Simulation summary

rock salt magnesium monoxide / PET-OMAD-S (machine-learned potential) / unit-cell volume: 75.07 Å³ / number of formula units Z: 4 / volume per atom: 9.384 Å³
Ca2NiRh4B4 [Fmmm] / r²SCAN / unit-cell volume (Z = 4): 573.3 Å³ / volume per atom: 13.03 Å³
Pd3CoPtNi5 [Pm, No. 6] / EAM (force field) / unit-cell volume: 125.4 Å³ / number of formula units Z: 1
Ta3Nb2CrN6 [P3, No. 143] / SevenNet-0 (machine-learned potential) / unit-cell volume: 136.6 Å³ / number of formula units Z: 1 / volume per atom: 11.38 Å³
B2 ruthenium monoaluminide / r2SCAN+rVV10 / unit-cell volume (Z = 1): 26.36 Å³
cubic lead scandium tantalum oxide / HSE06 / unit-cell volume (Z = 4): 535.6 Å³
Ba2O [P4/nmm] / OFR2 / unit-cell volume: 240.9 Å³ / number of formula units Z: 2
CuPS3 [C2/m, No. 12] / HSEsol / unit-cell volume: 413.8 Å³ / number of formula units Z: 4
Zn2PdIrS5 [P1, No. 1] / r2SCAN+rVV10 / unit-cell volume (72 atoms): 1305 Å³ / volume per atom: 18.13 Å³
GaAlNAs [P3m1, No. 156] / PBEsol / unit-cell volume (Z = 1): 65.90 Å³
Bi3As5 [R3m, No. 160] / MACE-MPA-0 (machine-learned potential) (remark: doubtful: it relaxed to a cell whose proportions differ from the given one's by over 8%) / unit-cell volume (hexagonal axes): 674.9 Å³ / number of formula units Z: 3
TcCo5Ga4 [P4/mmm, No. 123] / r²SCAN / unit-cell volume (Z = 1): 119.9 Å³ / volume per atom: 11.99 Å³